DFT results

Bi2PdZrO6 (space group C2) | r²SCAN | bulk modulus B_0: 106 GPa